r2SCAN predicts that intermetallic Au5CdAl2 [Immm, orthorhombic] has a magnetic moment per formula unit of 0.00 μB.
r2SCAN predicts that Fe2TeSe3 [Pm, monoclinic] has a net magnetic moment of 0.00 μB per formula unit.
r2SCAN gives cadmium vanadium oxide (Cd3V2O7) [Cmc21, orthorhombic] (remark: another spin order may be lower) a magnetic moment per formula unit of 2.00 μB.
HSEsol predicts that La3GaOS5 [Pnma] has a net moment per formula unit of 0.00 μB.
r2SCAN gives YGeTe3 [C2/m, monoclinic] a net magnetic moment of 0.00 μB per formula unit.
r2SCAN gives manganese ruthenium oxide (MnRuO3) [R3c, rhombohedral] (remark: doubtful; another spin order may be lower) a net moment per formula unit of 3.0 μB.
r2SCAN gives Ni3Sb [Pmmn] a net moment per formula unit of 0.00 μB.
r2SCAN+rVV10 gives lithium magnesium chloride (Li2MgCl4) [P4122, tetragonal] a magnetic moment of 0.00 μB per formula unit.
r2SCAN+U predicts that cobalt(II) orthosilicate [Fd-3m, cubic] (remark: the magnetic order is undecided) has a total spin moment of 6.00 μB per formula unit.
r2SCAN gives nickel aluminum germanide (Ni3Al15Ge4) [Im-3m, cubic] a net moment per formula unit of 0.00 μB.
r2SCAN gives lithium barium fluoride (Li3Ba2F7) [P-421m, tetragonal] a total spin moment of 0.00 μB/formula unit.
HISS predicts that Re4Fe2CoNi3 [P4mm] (remark: another spin order may be lower) has a net magnetic moment of 8.07 μB per formula unit.